Simulation summary

Q: What does DD-RSH-CAM give for H_{i} in LaSb5O12 in R-3m?
A: The (+/-) charge transition level above the VBM is 4.81 eV and the (+/-) charge transition level below the CBM is 0.98 eV.

Task: estimate the DD-RSH-CAM result for P_{In} in ZnInGaO4 (zinc indium gallium oxide) in R3m (remark: further charges may be stable).
Answer: (2+/+) charge transition level above the VBM 4.36 eV, (2+/+) charge transition level below the CBM 0.11 eV, (+/0) charge transition level above the VBM 4.44 eV and (+/0) charge transition level below the CBM 0.03 eV

Q: What does r2SCAN+rVV10 with HSE06 band edges give for v_{Se} in rhombohedral Bi2Se3 (direct coordinates 0 0 0.21, Wyckoff symbol 6c) (remark: further charges may be stable)?
A: The (2+/0) charge transition level above the VBM is 0.53 eV and the (2+/0) charge transition level below the CBM is 0.29 eV.

Q: What does r2SCAN with HSE06 band edges give for interstitial H in AgCu2AsS4 in I-42m (remark: further charges may be stable)?
A: The (+/-) charge transition level above the VBM is 0.66 eV and the (+/-) charge transition level below the CBM is 0.53 eV.

Task: estimate the DD-RSH-CAM result for v_{O} in BaAl2(P2O7)2 in P-1 (2i site at (0.07, 0.68, 0.26)).
Answer: (2+/0) charge transition level above the VBM 4.61 eV, (2+/0) charge transition level below the CBM 5.67 eV, (0/2-) charge transition level above the VBM 8.77 eV and (0/2-) charge transition level below the CBM 1.51 eV

Task: estimate the r2SCAN+rVV10 with HSE06 band edges result for Li on Cd's site in Cd4Te3S in Pmm2 (site 1b at 0 0.5 0.06).
Answer: (0/-) charge transition level above the VBM 0.04 eV and (0/-) charge transition level below the CBM 1.31 eV

Q: What does HSE06 give for v_{Ge} in SnGeO4 in Cmmm?
A: The (3-/4-) charge transition level above the VBM is 2.24 eV and the (3-/4-) charge transition level below the CBM is 0.72 eV.

Task: estimate the HSE06 result for the (Mg_{Zr}–Ca_{Zr}) defect complex in baddeleyite (ZrO2) (remark: the host may rearrange around Ca_Zr–Mg_Zr(-1); the host may rearrange around Ca_Zr–Mg_Zr(-2)).
Answer: (-/2-) charge transition level above the VBM 1.31 eV and (-/2-) charge transition level below the CBM 3.90 eV

Task: estimate the r2SCAN with HSE06 band edges result for P vacancy in ZnIn2SnP4 in I-42m.
Answer: (+/0) charge transition level above the VBM 0.75 eV, (+/0) charge transition level below the CBM 0.71 eV, (0/-) charge transition level above the VBM 0.86 eV and (0/-) charge transition level below the CBM 0.60 eV

Q: What does r2SCAN give for N_{O} in hexagonal La2O3 (remark: the host may rearrange around N_O(+7); N_O(+7) may not be converged; the host may rearrange around N_O(+5); N_O(+5) may not be converged)?
A: The (7+/5+) charge transition level above the VBM is -0.38 eV.

Q: What does HSE06 give for v_{Ge} in K2GeAs2 in Ibam?
A: The (2+/+) charge transition level above the VBM is 0.16 eV, the (2+/+) charge transition level below the CBM is 1.41 eV, the (+/0) charge transition level above the VBM is 0.43 eV and the (+/0) charge transition level below the CBM is 1.15 eV.

Q: What does HSE06 give for Cl on O's site in ilmenite-type ZnSnO3 in R-3?
A: The (+/0) charge transition level above the VBM is 3.34 eV and the (+/0) charge transition level below the CBM is 0.02 eV.